Crystal & Space group & Case & Functional & Remark & Result & measured \\
\hline
Ba2PdHfO6 (barium palladium hafnium oxide) & Fm-3m & - & r2SCAN & - & hole Fröhlich parameter α_h 3.21; h⁺ polaron binding energy 217 meV & - \\
ScNi6Ge6 (scandium nickel germanide) & P6/mmm & - & r2SCAN & - & volume-normalised absorption cross-section of a small spherical particle in water over 400–700 nm 14 μm²/μm³; volume-normalised absorption cross-section of a small spherical particle in water over 700–1350 nm 5.6 μm²/μm³ & - \\
La3CuSiS7 & P63 & - & r²SCAN with HSE06 band edges & only lower bounds & p-type doping limit above the VBM -0.05 eV; n-type Fermi-level limit below the conduction band edge 0.34 eV & - \\
Cs5SnAs2P & Pnma & - & HSE06 & - & calculated E_g (direct) 1.51 eV; bandgap calculated with spin–orbit coupling (SOC) 1.41 eV & - \\
ZrO2(111) (baddeleyite structure)/Cr(110) interface & - & - & r²SCAN+rVV10 & this method failed a lab check: a work of adhesion's change between two substrates & separation work 1.86 J/m^2; W_ad (capped at 2γ_metal) 1.86 J/m^2; contact angle 114 degrees & - \\
B4C & Cm & - & B3LYP & - & enthalpy of formation -0.14 eV/atom & B4C (R-3m): formation enthalpy = -17.1 kcal/mol, or -0.148 eV/atom (298 K) \\
chalcopyrite LiInTe2 & I-42d & light: 520, lifetime: 1, gap: HSE06, bands: semilocal & AMSET (on r²SCAN's bands) & - & μ_n in the cell 118.1 cm²/(V s); hole mobility in the cell 30.9 cm²/(V s) & - \\
RbHgZnF6 (rubidium mercury zinc fluoride) & C2/m & - & HSE06 & - & calculated E_gap 0.20 eV & - \\
RbAcSiS4 & P21/m & - & r²SCAN+rVV10 & - & d_NN(Si–S) 2.10 Å; d_NN(Ac–S) 2.98 Å; d_NN(Rb–S) 3.42 Å & - \\
Li2NbO3 (lithium niobium oxide) & C2/m & - & r²SCAN + SOC & The undoped crystal's own electrons and holes change the coefficient by 10 μV/K or more up to 10¹⁸ per cm³ at 600 K and up to 10¹⁹ at 900 K, and the second set's often at heavier doping and lower temperature too. Those values hang on the gap, and on giving electrons and holes the same relaxation time. r2SCAN usually makes a gap too narrow. HSE06 gives these bands a gap of 1.64 eV & 600 K conductivity-to-relaxation-time ratio (undoped) 0.0053 ×10¹⁸ per Ω m s; 900 K conductivity-to-relaxation-time ratio (undoped) 0.11 ×10¹⁸ per Ω m s & - \\
GaAlNP & R3m & - & HSE06 & - & wavenumber of the lowest-lying optical phonon at the Brillouin zone centre (negative if imaginary) 74.57 cm-1 & - \\
MgCrC (magnesium chromium carbide) & Pbcm & (1 0 0) face & r2SCAN & - & electron work function 3.88 eV & - \\
MgB12C2 & Imma & V_C & DD-RSH-CAM & - & E(−1/−2) - E_VBM 2.28 eV; E_CBM - E(−1/−2) 0.79 eV & - \\
MgZnMnSiO6 & Cmce & - & r²SCAN+U & - & effective hole mass parallel to a 12 m₀; hole eff. mass (c direction) 17 m₀; effective mass of holes in the b direction 20 m₀ & - \\
Sr2AsH & P21/c & - & r²SCAN+rVV10 & - & energy above hull (E_hull) 16 meV per atom; cohesion energy 3.44 eV/atom; mass density 4.05 g/cc & - \\
C14H26MnO20S2 & P-1 & - & r²SCAN+U+rVV10 & - & calculated E_gap 2.53 eV & - \\